DFT results

According to PW91, wurtzite zinc sulfide (space group P6₃mc) has a conventional cell volume (4 atoms) of 80.07 Å³ and a volume per atom of 20.02 Å³.